Computed values

- trigonal Co6NiGe4 (cobalt nickel germanide) in P3m1: PBEsol+SOC (remark: another spin order may be lower) magnetic moment per formula unit 2.92 μB
- rhombohedral SrCeN2 (strontium cerium nitride) in R-3m: DFT (r2SCAN) magnetic moment per formula unit 0.00 μB
- tetragonal GeSi3S8 in P-4: r2SCAN+rVV10 magnetic moment per formula unit 0.00 μB
- monoclinic PbTh3Si4O16 in Cm: r2SCAN+rVV10 magnetic moment per formula unit 0.00 μB
- monoclinic intermetallic Ni6Cu3Al in P21/m: DFT (r2SCAN) magnetic moment per formula unit 2.01 μB
- monoclinic BiFeO3 (bismuth iron oxide) in C2/m: hybrid DFT (HSE06) (remark: not the ground state) magnetic moment per formula unit 4.33 μB
- tetragonal Cd3Mn2SeTe4 in I-4m2: PBEsol+U (remark: not the ground state) magnetic moment per formula unit 10.0 μB
- tetragonal intermetallic Nb2VRu in P4/mmm: DFT (PBE) magnetic moment per formula unit 0.00 μB
- tetragonal intermetallic ZrTiCu2 in P4mm: DFT (PBE) (remark: other calculations of this phase find no net moment) magnetic moment per formula unit 1.21 μB
- trigonal TlCuTcF6 (thallium copper technetium fluoride) in P312: DFT (r2SCAN) magnetic moment per formula unit 3.00 μB
- cubic EuB6 (europium boride) in Pm-3m: DFT (r2SCAN) magnetic moment per formula unit 6.86 μB
- BaLaPd4GeSi3 in P4/nmm: DFT (r2SCAN) magnetic moment per formula unit 0.00 μB
- orthorhombic intermetallic Cu6ZnSn in Pmm2: DFT (r2SCAN) magnetic moment per formula unit 0.00 μB
- orthorhombic Pb2AuBr3F2 in Cmcm: r2SCAN+rVV10 magnetic moment per formula unit 0.00 μB
- monoclinic LiCoGe2O6 in C2/c: PBE+U magnetic moment per formula unit 0.00 μB
- triclinic Fe3As2O8 in P-1: hybrid DFT (HSE06) (remark: another spin order may be lower) magnetic moment per formula unit 12.00 μB
- tetragonal CuAgMnSiS4 in I-4: WC (remark: another spin order may be lower) magnetic moment per formula unit 5.00 μB
- monoclinic LiCr2O4 (lithium chromium oxide) in P2/m: DFT (r2SCAN) magnetic moment per formula unit 5.00 μB
- cubic La3GaO (lanthanum gallium oxide) in Pm-3m: DFT (r2SCAN) magnetic moment per formula unit 0.00 μB
- ZnMnSeTe in R-3m: DFT (PBE) (remark: another spin order may be lower) magnetic moment per formula unit 4.74 μB
- monoclinic Sr9Fe5WO21 (strontium iron tungsten oxide) in Cm: r2SCAN+U (remark: the magnetic order is undecided) magnetic moment per formula unit 0.00 μB
- trigonal KFeO(TeO3) in P3: r2SCAN+rVV10 magnetic moment per formula unit 0.00 μB
- monoclinic NaMgAlF6 (sodium magnesium aluminum fluoride) in P21: DFT (r2SCAN) magnetic moment per formula unit 0.00 μB
- orthorhombic BaCu2SiS4 in I222: r2SCAN+rVV10 magnetic moment per formula unit 0.00 μB
- hexagonal Ni3In: DFT (r2SCAN) magnetic moment per formula unit 0.00 μB
- tetragonal intermetallic CuNi in P4/nmm: DFT (PBE) magnetic moment per formula unit 0.43 μB
- tetragonal MgZnGe2P4 in I-4: r2SCAN+rVV10 magnetic moment per formula unit 0.00 μB
- orthorhombic MgGa2SiN4 in Pmn21: hybrid DFT (HSE06) magnetic moment per formula unit 0.00 μB
- orthorhombic Sn2MoS2 (tin molybdenum sulfide) in Amm2: vdW-DF-cx magnetic moment per formula unit 0.00 μB
- tetragonal LaMn2Si2 (lanthanum manganese silicide) in I4/mmm: DFT (PBEsol) (remark: other calculations of this phase find no net moment) magnetic moment per formula unit 3.34 μB
- orthorhombic intermetallic VCrIrPt in Pmmm: DFT (r2SCAN) magnetic moment per formula unit 1.50 μB
- orthorhombic intermetallic CeRu2Al10 in Cmcm: DFT (r2SCAN) magnetic moment per formula unit 0.00 μB